Al9Pd2Y3 (Immm); r2SCAN meta-GGA; states at the Fermi level 0.31 per eV per atom
cubic ZrBaO3 (Pm-3m); HSE06 hybrid DFT; lattice constant a 4.192 Å [measured: a = 4.193 Å (cubic perovskite)]
ZnAlCr4S8 (F-43m), at 300 K; r2SCAN meta-GGA (remark: metallic, and in good metals electrons carry most of the heat; the lattice part leaves out scattering by electrons, so may be too high); lattice thermal conductivity 13 W/(m K); isotopically pure lattice thermal conductivity 13 W/(m K); lattice thermal conductivity in 100 nm grains 5.7 W/(m K); lattice thermal diffusivity 6.4 mm²/s; isochoric heat capacity 2.03 MJ/(m³ K); heat capacity weighted anharmonic linewidth percent of frequency 0.73
TmNiAl4 (Cmcm); r2SCAN meta-GGA; formation energy -0.57 eV per atom
KH4WNS4 (I-4); PET-MAD-S 1.6+D3(BJ) (machine-learned potential); lowest optical phonon at the zone centre (negative if imaginary) 51.19 cm⁻¹
Tl2SeHCl (P21/m); r2SCAN+rVV10; electrons per atom (filled shells, Tl 6s) 1.9; band centre from the valence band top (filled shells, Tl 6s) -4.30 eV; electrons per atom (filled shells, Tl 6p) 0.9; electrons per atom (filled shells, H 1s) 0.6; band centre from the valence band top (filled shells, H 1s) -4.88 eV; electrons per atom (filled shells, Se 4p) 4.4
Al2Mg2Ba (I4/mmm); r2SCAN meta-GGA; bulk modulus 39 GPa
rhombohedral MgTiO3(0001)/zinc-blende ZnTe(111)A stack, lattice match 3; r2SCAN+rVV10 with HSE06 band edges; valence offset (film less substrate) -3.69 eV; conduction offset (film less substrate) -0.455 eV
C5H14AsF3O2P2 (P-1); r2SCAN+rVV10; bulk over shear modulus 2.19; longitudinal sound speed 3.60 km/s; transverse sound speed 1.92 km/s; mean sound speed 2.14 km/s; Debye temperature 302 K; minimum lattice thermal conductivity 0.93 W/(m K)
VInMgO4 (P41); r2SCAN+U; elastic constant (C11) 256 GPa; elastic constant (C12) 100 GPa; elastic constant (C13) 127 GPa; elastic constant (C33) 222 GPa; elastic constant (C44) 84.4 GPa; elastic constant (C66) 52.9 GPa
AgSe (I4/m), +2.4% uniaxial strain along [001], other dimensions held; r2SCAN meta-GGA; mean distance to the nearest neighbour 2.548 Å; shortest distance from Ag to its first shell of neighbours 2.548 Å; longest distance from Ag to its first shell of neighbours 2.720 Å
Ca3AsP2 (P-62m); r2SCAN+rVV10; bulk over shear modulus 1.60; longitudinal sound speed 5.94 km/s; transverse sound speed 3.47 km/s; mean sound speed 3.85 km/s; Debye temperature 394 K; minimum lattice thermal conductivity 0.85 W/(m K)